PET-OMAD-S (machine-learned potential) run on ScGaY2N4 (space group Cmmm) finished: unit cell volume = 202.1 Å³, number of formula units Z = 2, volume per atom = 12.63 Å³
PET-OMAD-S (machine-learned potential) run on niobium chromium germanide NbCrGe (space group P-62m) finished: unit cell volume = 128.9 Å³, number of formula units Z = 3, volume per atom = 14.33 Å³
PBEsol run on WRuIr2 intermetallic (space group Pmm2) finished: unit cell volume = 56.67 Å³, number of formula units Z = 1
r2SCAN run on niobium beryllium boride Nb2BeB2 (space group Cmcm) finished: unit cell volume = 212.8 Å³, number of atoms in the cell = 20
SevenNet-l3i5 (machine-learned potential) run on HLiS (space group Ama2) finished: unit cell volume = 194.4 Å³, number of formula units Z = 4
HSE06 run on radium actinium oxide RaAc2O4 (space group Fd-3m) finished: unit cell volume = 1277 Å³, number of formula units Z = 8
rev-vdW-DF2 run on tin platinum sulfide Sn2PtS6 (space group R-3) finished: unit cell volume (hexagonal axes, 27 atoms) = 585.1 Å³
MACE-MPA-0 (machine-learned potential) run on FePt3 intermetallic (space group I4/mmm) finished: unit cell volume (Z = 2) = 119.3 Å³
PET-OMat-S (machine-learned potential) run on niobium vanadium silicide NbVSi (space group Pnma) finished: unit cell volume = 178.9 Å³, number of formula units Z = 4
r2SCAN run on cesium nickel hydride Cs3NiH5 (space group P4/mbm) finished: unit cell volume (Z = 2) = 400.3 Å³, volume per atom = 22.24 Å³
PBE run on GeRe2Si (space group P2_1) finished: unit cell volume = 115.3 Å³, number of formula units Z = 2, volume per atom = 14.42 Å³
r2SCAN+U run on copper magnesium platinum oxide CuMgPt2O6 (space group Cmmm) finished: unit cell volume (20 atoms) = 216.8 Å³
PBEsol run on RhIrGa2 intermetallic (space group Fm-3m) finished: unit cell volume = 217.8 Å³, number of formula units Z = 4
MACE-MPA-0 (machine-learned potential) run on CuSbS2O8 (space group Pm) finished: unit cell volume = 168.6 Å³, number of formula units Z = 1
SevenNet-0 (machine-learned potential) run on platinum arsenide PtAs2 (space group Pa-3) finished: unit cell volume = 222.5 Å³, number of atoms in the cell = 12
HSEsol run on argyrodite-type Ag8S6Si (space group Pna2_1) finished: unit cell volume (Z = 4) = 1151 Å³